Calculated properties

compound & symmetry & theory & result \\
\hline
Sc6BiSe3 & P21/m & PET-OMat-S (machine-learned potential) & unit cell volume 458.4 Å³; number of formula units Z 2; volume per atom 22.92 Å³ \\
NbWCo₆ intermetallic & Pmm2 & PBEsol & unit cell volume 91.40 Å³; number of formula units Z 1 \\
NiLi₃ intermetallic & P4/mmm & r²SCAN & unit cell volume 58.34 Å³; number of atoms in the cell 4 \\
In₄AlP₄Sb & Imm2 & PET-OMat-S (machine-learned potential) & unit cell volume (20 atoms) 538.5 Å³ \\
Fe₃PtNi₄ intermetallic & P4/mmm & MACE-MPA-0 (machine-learned potential) & unit cell volume 95.78 Å³; number of atoms in the cell 8 \\
NaBa₂O₆At & Fm-3m & PBEsol & unit cell volume (Z = 4) 605.1 Å³ \\
Hf₃Ru₂Ga intermetallic & P4/mmm & PET-OMAD-S (machine-learned potential) & unit cell volume (6 atoms) 101.8 Å³; volume per atom 16.96 Å³ \\
barium magnesium plutonium oxide Ba₄MgPu₃O₁₂ & C2/m & r²SCAN+U & unit cell volume (40 atoms) 637.6 Å³; volume per atom 15.94 Å³ \\